{"formula": "Al4 C6 Zr3", "sg": "R-3m, rhombohedral", "xc": "r²SCAN", "net magnetization [μB/atom]": 0.0}
{"formula": "CoRh6Ir", "sg": "P4/mmm", "xc": "r²SCAN", "net magnetization [μB/atom]": 0.0}
{"formula": "C12H11Br2CuN3", "sg": "P21, monoclinic", "xc": "r2SCAN+rVV10", "net magnetization [μB/atom]": 0.0}
{"formula": "Al1 Ir1 W1", "sg": "F-43m, cubic", "xc": "r²SCAN", "net magnetization [μB/atom]": 0.0}
{"formula": "K2 Np1 S6 U2", "sg": "C2/m, monoclinic", "xc": "r2SCAN+rVV10", "net magnetization [μB/atom]": 0.8}
{"formula": "Co1 P2 Rh1 Sr1", "sg": "I-4m2, tetragonal", "xc": "r²SCAN", "net magnetization [μB/atom]": 0.0}
{"formula": "Al1 Ni2 Pt3", "sg": "Cmmm, orthorhombic", "xc": "HISS", "net magnetization [μB/atom]": 0.3}
{"formula": "osmium disilicide (OsSi2)", "sg": "Cmce, orthorhombic", "xc": "r²SCAN", "net magnetization [μB/atom]": 0.0}
{"formula": "Al1 B2 Bi1 O6", "sg": "R-3, rhombohedral", "xc": "r2SCANh", "net magnetization [μB/atom]": 0.0}
{"formula": "La2TbAg", "sg": "I4/mmm", "xc": "r²SCAN", "net magnetization [μB/atom]": 1.7}
{"formula": "As2 Ba1 Cr1 Cu1", "sg": "I-4m2, tetragonal", "case": "collinear up-up-down state", "xc": "HISS", "net magnetization [μB/atom]": 0.2}
{"formula": "InAlSb2", "sg": "I-42d", "xc": "HSE06+D3", "net magnetization [μB/atom]": 0.0}
{"formula": "Cu2 Hf1 Sb4 Sn8 Zr1", "sg": "I4/mmm, tetragonal", "xc": "r²SCAN", "net magnetization [μB/atom]": 0.0}
{"formula": "iridium trioxide (IrO3)", "sg": "R-3c, rhombohedral", "xc": "r²SCAN", "net magnetization [μB/atom]": 0.0}
{"formula": "tetraarsenic pentasulfide (As4S5)", "sg": "P21/m, monoclinic", "xc": "HSE06+D3", "net magnetization [μB/atom]": 0.0}
{"formula": "RbCuCoO2", "sg": "Fmmm", "xc": "r2SCAN+U", "net magnetization [μB/atom]": 0.0}
{"formula": "D022 titanium trialuminide", "xc": "r²SCAN", "net magnetization [μB/atom]": 0.0}
{"formula": "Si1 Ti2 Zn3", "sg": "C2/m, monoclinic", "xc": "r²SCAN", "remark": "the magnetic order is undecided", "net magnetization [μB/atom]": 0.0}
{"formula": "Ga1 Mn1 Sr1", "sg": "P4/nmm, tetragonal", "xc": "PBEsol+SOC", "net magnetization [μB/atom]": 1.0}
{"formula": "As3 Bi1 Ga4", "sg": "P-43m, cubic", "xc": "r2SCAN+rVV10", "net magnetization [μB/atom]": 0.0}
{"formula": "Sn4 Te5 Zn1", "sg": "P3m1, trigonal", "xc": "r2SCAN+rVV10", "net magnetization [μB/atom]": 0.0}
{"formula": "Si1 Ta1 Te1", "sg": "P4/nmm, tetragonal", "xc": "r2SCAN+D4", "net magnetization [μB/atom]": 0.0}
{"formula": "Ca1 La1 O6 V2", "sg": "Pm, monoclinic", "xc": "r2SCAN+U", "net magnetization [μB/atom]": 0.0}
{"formula": "Br2 Mg4 Te3", "sg": "I-4m2, tetragonal", "xc": "r2SCAN+rVV10", "net magnetization [μB/atom]": 0.0}